DFT results

SnNiLu₂ (Fm3̄m) | DFT (r2SCAN) | magnetic moment 0.00 μB/formula unit
Hg9Po4Se5 (I-4m2) | r2SCAN+rVV10 | total magnetic moment 0.00 μB per formula unit
In₂Y₅Te₂ (Cmce) | r2SCAN+rVV10 | net magnetic moment 3.00 μB per formula unit
PuNa₂KCl₆ (R3) | r2SCAN+rVV10 | total magnetic moment per formula unit 5.0 μB
senarmontite (antimony sesquioxide) | r2SCAN+D3 | total spin moment 0.00 μB per formula unit
tin hexathiohypodiphosphate (Cmc2₁) | r2SCAN+rVV10 | total magnetic moment per formula unit 0.00 μ_B
Ni₂ZnO₄ (Fd3̄m) | RPBE | net moment per formula unit 2.00 μB
Cd₂Rh₂B (Cmcm) | r2SCANh | magnetic moment 0.00 μB/formula unit
Ni3Pt (P63/mmc) | r2SCAN+rVV10 | total magnetic moment 2.80 μB/formula unit
SrClF₅ (P1̄) | PBE0 | net moment 0.00 μB/formula unit
CuPb₅F₁₂ (Cmm2) | DFT (r2SCAN) (remark: the magnetic order is undecided) | total magnetic moment per formula unit 1.00 μB
CrCoRbF₆ (F4̄3m) | DFT (r2SCAN) | magnetic moment 0.00 μB/formula unit
Bi₃Au₂Pd (R3̄m) | DFT (r2SCAN) | net magnetic moment 0.00 μB per formula unit
RbNbO3 (P-1) | r2SCAN+rVV10 | magnetic moment 0.00 μB per formula unit
LuSc(BO3)2 (R-3) | DFT (r2SCAN) | total spin moment per formula unit 0.00 μB
NiCo₂Ir (P6̄m2) | DFT-PBEsol (remark: another spin order may be lower) | magnetic moment 4.44 μB per formula unit